DFT results

## Sr4Ag (I4/m)
r²SCAN results
total magnetization per formula unit: 0.16 μB

## CsPb2PuBr8 (P2/m, #10)
r²SCAN+rVV10 results
net moment per formula unit: 5.00 μB

## BeCdGe2As4 (I-4, #82)
r²SCAN+rVV10 results
total magnetic moment per formula unit: 0.00 μB

## Ta2VS6 (Cm, #8)
r²SCAN+rVV10 results
total magnetic moment: 0.00 μB per formula unit

## NaInS2 (I41/amd, #141)
PBE results
total magnetization per formula unit: 0.00 μB

## HoNiTe2 (P-3m1, #164)
r²SCAN results
remark: 4f moments left out; the magnetic order is undecided
total magnetic moment: 0.53 μB per formula unit

## Cs2TlSrBr5 (Pmc21, #26)
r²SCAN results
total magnetic moment: 0.00 μB/formula unit

## Y2Si2O7 (Pcca)
PBEsol results
total spin moment per formula unit: 0.00 μB

## Cu3SiO3 (P21, #4)
r²SCAN results
net magnetic moment: 0.00 μB/formula unit

## TiReS4 (P-3m1, #164)
PBE+D3(BJ) results
total spin moment: 0.41 μB/formula unit

## Sr2Ag3In (Cm, #8)
r²SCAN results
total spin moment per formula unit: 0.00 μB

## Mn3FeRh4 (Pmmm)
r²SCAN results
total magnetization: 0.00 μB per formula unit